{"formula": "Cu3Al with cobalt occupying 4 out of 18 copper sites", "xc": "r2SCAN", "remark": "it fails the test of stability", "volume change vs. the unreacted elements [%]": -3.95, "heat of formation (ΔH_form) [eV/atom]": -0.161, "energy above competing phases [eV/atom]": 0.087}
{"formula": "AuSn4-based alloy with site fractions of 2/4 Ni on the Au sublattice and 2/16 Pb on the Sn sublattice", "xc": "r2SCAN", "volume change vs. the unreacted elements [%]": -2.51, "heat of formation (ΔH_form) [eV/atom]": -0.0785, "energy above competing phases [eV/atom]": 0.030}
{"formula": "Cu9Al4 IMC", "xc": "r2SCAN", "volume change vs. the unreacted elements [%]": -3.79, "heat of formation (ΔH_form) [kJ/mol]": -289, "energy above competing phases [kJ/mol]": -25, "modulus of elasticity in tension [GPa]": 204, "bulk elastic modulus [GPa]": 147, "shear modulus [GPa]": 80}
{"formula": "NiIn with silver occupying 4 out of 12 nickel sites", "xc": "r2SCAN", "remark": "it fails the test of stability", "volume change vs. the unreacted elements [%]": -4.09, "heat of formation (ΔH_form) [eV/atom]": -0.1335, "energy above competing phases [eV/atom]": 0.0522}
{"formula": "Pt2Sn3 IMC", "xc": "r2SCAN", "volume change vs. the unreacted elements [%]": -4.70, "heat of formation (ΔH_form) [kJ/mol]": -283.50, "energy above competing phases [kJ/mol]": -3.10, "modulus of elasticity in tension [GPa]": 96.500, "bulk elastic modulus [GPa]": 118.8, "shear modulus [GPa]": 35.3}
{"formula": "Au3Zn IMC", "xc": "r2SCAN", "volume change vs. the unreacted elements [%]": -0.828, "heat of formation (ΔH_form) [kJ/mol]": -58.0, "energy above competing phases [kJ/mol]": -15.6, "modulus of elasticity in tension [GPa]": 88.9, "bulk elastic modulus [GPa]": 144, "shear modulus [GPa]": 32}
{"formula": "Ag9In4-based alloy with site fractions of 7/36 Cu on the Ag sublattice and 3/16 Zn on the In sublattice", "xc": "r2SCAN", "volume change vs. the unreacted elements [%]": -5.94, "heat of formation (ΔH_form) [eV/atom]": -0.0432, "energy above competing phases [eV/atom]": 0.015}
{"formula": "Ni3Sn with Au on 7 of 18 Ni sites", "xc": "r2SCAN", "remark": "it fails the test of stability", "volume change vs. the unreacted elements [%]": -10.6, "heat of formation (ΔH_form) [eV/atom]": -0.0532, "energy above competing phases [eV/atom]": 0.11}